First-principles data

Within DFT-r2SCAN, orthorhombic CaSrB$_2$O$_5$ (Pbca) is found to have a m$_e$* of 0.54 m₀.

monoclinic RuCoBiSrO$_6$ (Pc) was studied in r2SCAN+U, where its m$_e$* equals 2.70 m₀.

cubic ZnMgK$_2$F$_6$ (Fm$\bar{3}$m) was studied in DFT (LDA), where its m$_e$* equals 0.51 m₀.

Within DFT-r2SCAN, monoclinic Bi$_3$In$_4$SbS$_{12}$ (Pm) is found to have a m$_e$* of 0.43 m₀.

monoclinic AuAg$_5$F$_4$ (Cm) was studied in DFT-r2SCAN, where its m$_e$* equals 0.60 m₀.

monoclinic CrP$_2$O$_7$ (P2$_1$/c) was studied in r2SCAN+U, where its m$_e$* equals 6.80 m₀.

monoclinic USr$_2$Cs$_3$O$_6$ (C2/m) was studied in r2SCAN+U, where its m$_e$* equals 0.68 m₀.

Within r2SCAN+rVV10, orthorhombic MnCaBaS$_3$ (Cmcm) is found to have a m$_e$* of 0.63 m₀.

Within DFT-r2SCAN, monoclinic SmPm$_2$Li$_3$S$_6$ (C2/m) is found to have a m$_e$* of 0.47 m₀.

Within r2SCAN+rVV10, cubic ReK$_2$Cl$_6$ is found to have a m$_e$* of 1.70 m₀.

Within DFT-PBEsol, NaAlS2 (R-3m) is found to have a m$_e$* of 0.41 m₀.

Ca3Cr2O7 (Cmc21) was studied in r2SCAN+U, where its m$_e$* equals 18.00 m₀.